Simulation summary

formula & symmetry & functional & result \\
\hline
wurtzite AlSb & - & r²SCAN & cell volume (4 atoms) 118.2 Å³ \\
RePt3B & P-3m1 & r²SCAN & cell volume (Z = 2) 133.9 Å³ \\
hafnium zirconium titanium oxide (HfZrTi₂O₈) & P1 & PBE & cell volume (12 atoms) 133.7 Å³ \\
Fe4Ru8MgInGa2 & I4/mmm & MACE-MPA-0 (machine-learned potential) & cell volume 449.0 Å³; number of formula units Z 2 \\
Ca₂SrBaSb₂O & I4mm & vdW-DF3-opt2 & cell volume 399.7 Å³; number of formula units Z 2 \\
1T-ZrTe₂ & P3̄m1 & rev-vdW-DF2 & cell volume (3 atoms) 89.22 Å³; volume per atom 29.74 Å³ \\
Li₃Au intermetallic & Fm3̄m & LDA & cell volume (Z = 4) 227.1 Å³ \\
ZrTaSn intermetallic & P4/nmm & PBEsol & cell volume (6 atoms) 123.7 Å³ \\